Calculated properties

SnCuO2 [P21/m] was studied in r2SCAN meta-GGA, where its volume of the conventional unit cell (8 atoms) equals 104.6 Å³ and its volume per atom equals 13.08 Å³.

hexagonal PdO [P63mc, no. 186] was studied in DFT (PBEsol), where its conventional cell volume (Z = 2) equals 47.72 Å³.

Within optPBE-vdW, monoclinic Pd3Pt5B4 [Cm, no. 8] is found to have a unit cell volume (24 atoms) of 320.7 Å³ and a volume per atom of 13.36 Å³.

Within r2SCAN meta-GGA, tetragonal Ba2GdO4 [I4/mmm, no. 139] is found to have a conventional cell volume (14 atoms) of 259.3 Å³.